Computed values

r²SCAN gives Ti7TaC8 (space group Fm-3m) (at 300 K) a median phonon mean free path for heat conduction of 93 nm, a median heat-carrier speed of 4.7 km/s and a median heat-carrier lifetime of 19 ps.
r²SCAN gives chalcopyrite AgGaS₂ (space group I4̄2d, no. 122) (at 300 K) a median phonon mean free path for heat conduction of 13 nm, a median heat-carrier speed of 1.6 km/s and a median heat-carrier lifetime of 7.5 ps.